Calculated properties

When Ir6GaAl5 in Cmmm, orthorhombic is calculated with r²SCAN, the bulk modulus is 252 GPa.
We ran r²SCAN on Y3Ni13B2 in P6/mmm, hexagonal and found that its bulk modulus is 170 GPa.
We ran r²SCAN on TiVGaC in P-3m1, trigonal and found that its bulk modulus is 169 GPa.
We ran optPBE-vdW on Fr2MoAgBr6 in Fm-3m, cubic and found that its bulk modulus is 26 GPa.
We ran r²SCAN on Y2RhSi3 in Fmmm and found that its bulk modulus is 113 GPa.
When LiAgBeSiTe4 in I-4, tetragonal is calculated with r2SCAN+rVV10, the bulk modulus is 43 GPa.
When Ca4Au3Ge in Pmm2, orthorhombic is calculated with r²SCAN, the bulk modulus is 52 GPa.
When B4P2AsSb in Amm2, orthorhombic is calculated with GFN1-xTB (tight binding), the bulk modulus is 146 GPa.
We ran r²SCAN on Sr4Bi2O9 in P21/c, monoclinic and found that its bulk modulus is 105 GPa.
We ran r²SCAN on TbCuAsH in P4/nmm, tetragonal and found that its bulk modulus is 96 GPa.
When ScIr4Sn6 in I-42m, tetragonal is calculated with r²SCAN, the bulk modulus is 140 GPa.
When P-copper tungsten sulfide is calculated with r2SCAN+rVV10, the bulk modulus is 30 GPa.
When LuBiO2I2 in P4mm, tetragonal is calculated with optB88-vdW, the bulk modulus is 35 GPa.
When Nb4Co4Si3Ge in P-43m, cubic is calculated with r²SCAN, the bulk modulus is 206 GPa.
We ran r2SCAN+U on SrCo2O4 in P21/m, monoclinic and found that its bulk modulus is 169 GPa.
We ran N12 on MgAc2O4 in I4/mmm, tetragonal and found that its bulk modulus is 142 GPa.